First-principles data

With r²SCAN and r²SCAN+rVV10, we obtain for BaCa₂S₃ (No. 164) a largest ωLO among the polar modes of 325 cm⁻¹.